Simulation summary

formula  symmetry  system  functional  formation energy per atom [eV per atom]
ScB₃N₄  Amm2, #38  atomic ordering with Ima2 symmetry  RPA@r2SCAN  -0.89
AgZnAu₁₀  C2/m, #12  -  HSE06  -0.07